DFT results

PbO (lead oxide) (Pmn2_1) by r2SCAN+rVV10 => elastic shear modulus 12.2 GPa, E 31.9 GPa, Poisson's ratio 0.31, volumetric mass density 9.86 g cm⁻³, B 24.9 GPa, elastic anisotropy (universal index) 3.3 [expt.: PbO (massicot (β-PbO), Pbcm): bulk modulus 23 GPa (298 K, isothermal); PbO (phase not stated): density 9.5 g/cm³ (given as relative density)]
Li2Cu3O4 (lithium copper oxide) (C2/m) by r2SCAN+U => elastic shear modulus 47 GPa, E 127 GPa
Ta2Ru (I4/mmm) by r2SCAN meta-GGA => elastic shear modulus 84 GPa
Mg14NbCu (P-6m2) by r2SCAN meta-GGA => elastic shear modulus 25.4 GPa, E 64.0 GPa, Poisson's ratio 0.26, volumetric mass density 2.46 g cm⁻³, B 44.0 GPa, elastic anisotropy (universal index) 0.43
Ba5Ga6H2 (P-3c1) by r2SCAN meta-GGA => elastic shear modulus 16.3 GPa, E 41.4 GPa, Poisson's ratio 0.27, volumetric mass density 4.85 g cm⁻³, B 30.1 GPa, elastic anisotropy (universal index) 0.26
WCo2Ni intermetallic (I4/mmm) by r2SCAN meta-GGA => elastic shear modulus 122 GPa, E 308 GPa, Poisson's ratio 0.26, volumetric mass density 12.8 g cm⁻³, B 215 GPa, elastic anisotropy (universal index) 1.2
MnIr2 intermetallic (Cmcm) by r2SCAN meta-GGA => elastic shear modulus 125 GPa, E 322 GPa
tetragonal TaRu by r2SCAN meta-GGA => elastic shear modulus 80 GPa, E 218 GPa [expt.: Young's modulus 250 GPa (L1_0)]
YRh4Ge2 (yttrium rhodium germanide) (Pnma) by r2SCAN meta-GGA => elastic shear modulus 65 GPa, E 174 GPa
La4CoZn3 intermetallic (P4/mmm) by r2SCAN meta-GGA => elastic shear modulus 26.5 GPa, E 67.5 GPa, Poisson's ratio 0.27, volumetric mass density 6.56 g cm⁻³, B 49.9 GPa, elastic anisotropy (universal index) 0.30
BaMgIn3 intermetallic (I-4m2) by r2SCAN meta-GGA => elastic shear modulus 27.8 GPa, E 67.5 GPa, Poisson's ratio 0.22, volumetric mass density 5.70 g cm⁻³, B 39.7 GPa, elastic anisotropy (universal index) 0.09
TmRuGe (thulium ruthenium germanide) (Pnma) by r2SCAN meta-GGA => elastic shear modulus 52.9 GPa, E 141 GPa, Poisson's ratio 0.33, volumetric mass density 10.5 g cm⁻³, B 140 GPa, elastic anisotropy (universal index) 0.33
Sr6In5Ga intermetallic (Cmmm) by r2SCAN meta-GGA => elastic shear modulus 19.8 GPa, E 49.1 GPa, Poisson's ratio 0.24, volumetric mass density 4.95 g cm⁻³, B 31.2 GPa, elastic anisotropy (universal index) 1.8
Sb2 Si2 Ti5 (Cmce) by r2SCAN meta-GGA => elastic shear modulus 52.9 GPa, E 139 GPa, Poisson's ratio 0.31, volumetric mass density 5.69 g cm⁻³, B 122 GPa, elastic anisotropy (universal index) 1.4
Sr3In4 intermetallic (Immm) by r2SCAN meta-GGA => elastic shear modulus 21.6 GPa, E 52.4 GPa, Poisson's ratio 0.21, volumetric mass density 5.12 g cm⁻³, B 27.2 GPa, elastic anisotropy (universal index) 1.4
Cl1 F4 K1 (I4/mcm) by r2SCAN meta-GGA => elastic shear modulus 8.4 GPa, E 22.7 GPa, Poisson's ratio 0.35, volumetric mass density 2.50 g cm⁻³, B 24.4 GPa, elastic anisotropy (universal index) 0.70
Fe4Ti2O9 (iron titanium oxide) (P-1) by r2SCAN+U => elastic shear modulus 71.8 GPa, E 192 GPa, Poisson's ratio 0.33, volumetric mass density 4.91 g cm⁻³, B 191 GPa, elastic anisotropy (universal index) 0.28
LaNiIrGa2 intermetallic (P4/nmm) by r2SCAN meta-GGA => elastic shear modulus 45.8 GPa, E 122 GPa, Poisson's ratio 0.33, volumetric mass density 9.76 g cm⁻³, B 122 GPa, elastic anisotropy (universal index) 0.09
PtSeCl (P42/mmc) by r2SCAN meta-GGA => elastic shear modulus 19.0 GPa, E 48.7 GPa, Poisson's ratio 0.28, volumetric mass density 7.29 g cm⁻³, B 36.2 GPa, elastic anisotropy (universal index) 1.8
SrMg2Ge2 (I4/mmm) by r2SCAN meta-GGA => elastic shear modulus 37.9 GPa, E 91.1 GPa, Poisson's ratio 0.20, volumetric mass density 4.00 g cm⁻³, B 51.0 GPa, elastic anisotropy (universal index) 0.15
Ta2NiSi2 (tantalum nickel silicide) (C2/m) by r2SCAN meta-GGA => elastic shear modulus 121 GPa, E 310 GPa, Poisson's ratio 0.28, volumetric mass density 11.3 g cm⁻³, B 231 GPa, elastic anisotropy (universal index) 0.16
C24H40O2 (P-1) by r2SCAN+rVV10 => elastic shear modulus 6.3 GPa, E 16.0 GPa, Poisson's ratio 0.28, volumetric mass density 1.19 g cm⁻³, B 11.7 GPa, elastic anisotropy (universal index) 1.6
NaRh6Sb4 (P-6m2) by r2SCAN+rVV10 => elastic shear modulus 52 GPa, E 140 GPa
Bi1 Ca1 O5 P1 (P-1) by r2SCAN+rVV10 => elastic shear modulus 31 GPa, E 79 GPa
Fe2 O24 P6 Sb1 V3 (P1) by r2SCAN+U => elastic shear modulus 56.8 GPa, E 150 GPa, Poisson's ratio 0.32, volumetric mass density 3.58 g cm⁻³, B 140 GPa, elastic anisotropy (universal index) 0.12
Al1 As2 In1 Mg1 Te1 (P6_3mc) by r2SCAN+rVV10 => elastic shear modulus 24 GPa, E 62 GPa
LiLaRh2As2 (lithium lanthanum rhodium arsenide) (P-3m1) by r2SCAN meta-GGA => elastic shear modulus 57 GPa, E 147 GPa
LaSc2Au3 intermetallic (P4/mmm) by r2SCAN meta-GGA => elastic shear modulus 30.9 GPa, E 84.0 GPa, Poisson's ratio 0.36, volumetric mass density 10.6 g cm⁻³, B 97.4 GPa, elastic anisotropy (universal index) 0.69
C8H8O4W (Aea2) by r2SCAN+rVV10 => elastic shear modulus 4.6 GPa, E 12.1 GPa, Poisson's ratio 0.30, volumetric mass density 2.50 g cm⁻³, B 10.0 GPa, elastic anisotropy (universal index) 2.2
Fe2CrAl intermetallic (Fm-3m) by r2SCAN meta-GGA => elastic shear modulus 82 GPa, E 204 GPa
Ni3P (nickel phosphide) (P4_2/n) by r2SCAN meta-GGA => elastic shear modulus 59.2 GPa, E 163 GPa, Poisson's ratio 0.38, volumetric mass density 8.06 g cm⁻³, B 220 GPa, elastic anisotropy (universal index) 0.43 [expt.: Ni3P (I-4): density 7.66 g/cm³ (X-ray); Ni3P (schreibersite, I-4): bulk modulus 195 GPa (298 K, isothermal, third-order Birch-Murnaghan fit, powder and single-crystal data, synchrotron XRD compression)]
MnFeGa (Pnma) by r2SCAN meta-GGA => elastic shear modulus 70 GPa, E 178 GPa